Crystal	Space group	Method	Result
Ga2GeTe	I-42d	HSE06+D3	theoretical least direct gap 1.27 eV; theoretical band gap with spin-orbit coupling 1.09 eV; density 5.51 g/cm³; energy above competing phases -8 meV/atom
ordered PbTe0.75S0.25	P4/mmm	r2SCAN+rVV10	theoretical least direct gap 0.38 eV; theoretical band gap with spin-orbit coupling 0.00 eV
Ag3O4V	Pnma	HSEsol	theoretical least direct gap 2.36 eV; density 6.11 g/cm³; energy above competing phases 23 meV/atom
H2LiO8P2V	P2_12_12	HSE06	theoretical least direct gap 3.09 eV
C6H4Cl2O2S	P2_1/c	HSE06	theoretical least direct gap 4.20 eV; theoretical band gap with spin-orbit coupling 4.17 eV
cubic double perovskite Ba2O6UZn	-	HSE06	theoretical least direct gap 3.60 eV
B5Na3O10Zn	P2_1/c	HSE06	theoretical least direct gap 6.31 eV; theoretical band gap with spin-orbit coupling 6.26 eV
Ag3Li5O12Ti4	C2/m	HSE06	theoretical least direct gap 3.37 eV; theoretical band gap with spin-orbit coupling 3.36 eV; density 4.90 g/cm³; energy above competing phases 4 meV/atom